| crystal | symmetry | theory | N(EF) [per eV per atom] |
|---|---|---|---|
| Tl2Mn2InSe6 | C2/m | r²SCAN+rVV10 | 0.32 |